Ba5GeBi2 (Pnma, No. 62) / r2SCAN+rVV10 / energy above the convex hull: 0.0 meV atom⁻¹ / crystal binding energy relative to isolated atoms: 3.56 eV per atom / mass per unit volume: 5.84 g/cm³ / formation enthalpy with spin-orbit coupling: -1.012 eV per atom
PuUBa2O6 (I4/m, No. 87) / r2SCAN+U / formation enthalpy: -3.46 eV per atom